Crystal	Space group	Method	Result
orthorhombic BaCaHf2O6	Pmm2, orthorhombic	PBEsol	unit cell volume 139.5 Å³; number of formula units Z 1
orthorhombic CsLiTiF6	Pbcn, orthorhombic	r2SCAN	unit cell volume 1122 Å³; number of formula units Z 8
trigonal GaAlNAs	P3m1, trigonal	LDA	unit cell volume 64.63 Å³; number of atoms in the cell 4
triclinic (H3PO)(PI3)	P1, triclinic	vdW-DF2	unit cell volume (9 atoms) 236.8 Å³
tetragonal Cu2Ru2O5	P4/mmm, tetragonal	r2SCAN	unit cell volume (9 atoms) 119.2 Å³
cubic Hf3WC4	Pm-3m, cubic	LDA	unit cell volume (8 atoms) 90.27 Å³
Hg3CdS2Se2	R-3m	MACE-MPA-0 (machine-learned potential)	unit cell volume (hexagonal axes) 552.3 Å³; number of formula units Z 3
tetragonal PdBeAs	P4/nmm, tetragonal	r2SCAN	unit cell volume 84.72 Å³; number of atoms in the cell 6